Cr₂P₅O₁₅ in P2/c, monoclinic / r2SCAN+U shifted to the HSE06 gap / n(0) 2.23 / optical dielectric constant 4.97 / refractive index at 589 nm 1.58 / Δn(λ → ∞) 1.014 / birefringence (λ = 589 nm) 0.260 / photon energy hν at the 1 per micron onset of direct absorption 0.66 eV
Ta₂NbAu₆Ga₃ in Cmmm, orthorhombic / DFT-PBEsol / formation energy from the elements -0.1 eV/atom
bismuth copper oxyselenide in P4/nmm, tetragonal, (101) slab, Bi-terminated, with CuO beneath, from the bulk band edges / DFT-HSE06 / surface ionization potential (IP) 4.2 eV
manganese selenite in P2₁/c, monoclinic / r2SCAN+U / m*_DOS (electrons) 3.3 m_0 / effective density of states at the conduction band edge at 300 K 1.5e+20 per cm³ / gap to the next-higher conduction band in the same spin channel 0.04 eV / mh* 22 m_0 / hole density-of-states effective mass 14 m_0 / effective DOS Nv (T = 300 K) 1.3e+21 per cm³
TiNbVW in F4̄3m, cubic, +0.75% biaxial strain in the (001) plane / r2SCAN+rVV10 / volume 16 Å³ per atom
Sr2GaGeN in P21/m, electrons / HSE06+SOC / Seebeck coefficient S at T = 300 K and doping concentration 1e+18 cm⁻³ -533 μV/K / Seebeck coefficient S at T = 300 K and doping concentration 1e+19 cm⁻³ -336 μV/K / Seebeck coefficient S at T = 300 K and doping concentration 1e+20 cm⁻³ -148 μV/K / Seebeck coefficient S at T = 300 K and doping concentration 1e+21 cm⁻³ -37 μV/K
LaTaN₃ in Cm, monoclinic / DFT-r2SCAN / mean Bader atomic volume of lanthanum 18.2 Å^3 / mean Bader atomic volume of tantalum 10.6 Å^3 / mean Bader atomic volume of nitrogen 13.1 Å^3
BaLuP₂O₈ in P3̄m1, trigonal, +1% biaxial strain in the (0001) plane / HSE03+SOC / volume 16 Å³ per atom
c-boron arsenide / GW (G0W0@PBEsol) / calculated VBM–CBM gap 1.8 eV; vs experimental value: band gap = 1.81 eV (cubic)
orthorhombic MoRuP / DFT-r2SCAN / mean Bader atomic volume of molybdenum 13.4 Å^3 / mean Bader atomic volume of ruthenium 14.1 Å^3 / mean Bader atomic volume of phosphorus 13.0 Å^3
PdSi3 in R-3m / DFT-r2SCAN / ρ 4.43 g/cm^3 / energy above the convex hull of competing phases 157 meV per atom / atomization energy per atom 4.62 eV/atom / total DOS at the Fermi energy 0.20 per eV per atom
LaNi₄As₃ in P4/mmm, tetragonal / DFT-r2SCAN / centre of gravity of the occupied As 4s states with respect to the Fermi energy -12.07 eV / electron occupation of the 4p subshell per arsenic atom 3.8 / centre of gravity of the occupied As 4p states with respect to the Fermi energy -4.45 eV